Computed values

Formula; Symmetry; Method; Gd site magnetic moment without the 4f moments on Tm [μB]
GdTm(PO4)2; I-4m2; r2SCAN; 6.87